- K2NiPbO4 (P2/m): r2SCAN mean electron effective mass 0.45 m_e
- monoclinic K6F4BrCl (C2/m, monoclinic): mTASK mean electron effective mass 0.71 m_e
- monoclinic Cs3PO3S (P21/m, monoclinic): r2SCAN mean electron effective mass 0.45 m_e
- triclinic C3H5N9 (P-1, triclinic): r2SCAN+rVV10 mean electron effective mass 3.00 m_e
- tetragonal TlBaUS4 (thallium barium uranium sulfide) (I4mm, tetragonal): r2SCAN+rVV10 mean electron effective mass 5.10 m_e
- monoclinic CaMnF6 (calcium manganese fluoride) (C2/m, monoclinic): vdW-DF-cx (remark: doubtful) mean electron effective mass 5.19 m_e
- monoclinic GaBaH4I (C2/m, monoclinic): r2SCAN mean electron effective mass 0.66 m_e
- monoclinic Na2ScCO7P (P21/m, monoclinic): r2SCAN mean electron effective mass 6.10 m_e
- Sr3ZrSi2O9 (P21/c): r2SCAN mean electron effective mass 2.00 m_e
- monoclinic BaCdP (barium cadmium phosphide) (C2/m, monoclinic): r2SCAN+rVV10 mean electron effective mass 0.36 m_e
- monoclinic C7H19IN2 (P21, monoclinic): r2SCAN+rVV10 mean electron effective mass 2.00 m_e
- Al2BAs2Sb (Imm2): r2SCAN-L mean electron effective mass 0.28 m_e
- Ca2Zn2AsS2Cl (Imm2): PBEsol mean electron effective mass 0.21 m_e
- triclinic C6H12N2PdS4 (P-1, triclinic), -3% (100) biaxial strain, out-of-plane dimension fixed: r2SCAN+rVV10 (remark: doubtful) mean electron effective mass 5.97 m_e
- orthorhombic ZnSiO3 (Ibam, orthorhombic): PBEsol+D3 (remark: doubtful: the cells may differ in a second way, such as a distortion that only some of them made, so their differences needn't come from the stated change) mean electron effective mass 0.48 m_e
- rhombohedral GaBiAl2O6 (gallium bismuth aluminum oxide) (R3, rhombohedral), 1:1 superlattice: LDA mean electron effective mass 0.58 m_e
- Pb5TeSe4 (P-1): PBEsol (remark: doubtful: the gap is so narrow that the bands may be inverted) mean electron effective mass 0.11 m_e
- orthorhombic ordered Cd0.8Zn0.2S (Imm2, orthorhombic): r2SCAN mean electron effective mass 0.16 m_e
- orthorhombic C3H7NO2S (P212121, orthorhombic): HSE12s mean electron effective mass 2.41 m_e
- triclinic C21H15ClO2S (P-1, triclinic): r2SCAN+rVV10 mean electron effective mass 8.30 m_e
- monoclinic CoFCl (P21/m, monoclinic), atomically thin sheet, 1 ML: rVV10 mean electron effective mass 4.21 m_e
- orthorhombic Cu2BaSe2: r2SCAN mean electron effective mass 0.21 m_e
- rhombohedral HfSe2 (hafnium selenide) (R-3m, rhombohedral): r2SCAN+rVV10 mean electron effective mass 0.42 m_e
- LaCmO2Cl2 (P4mm): r2SCAN mean electron effective mass 1.10 m_e